First-principles data

r²SCAN predicts that CsTlV2O6 in C2/c has a shortest V–O bond length of 1.63 angstrom, a shortest Tl–O bond length of 2.74 angstrom and a shortest Cs–O bond length of 3.11 angstrom. r²SCAN gives K4W2O6S2·3H2O in C2/c a shortest O–H bond length of 0.97 angstrom, a shortest W–O bond length of 1.76 angstrom, a shortest W–S bond length of 2.24 angstrom and a shortest K–O bond length of 2.72 angstrom.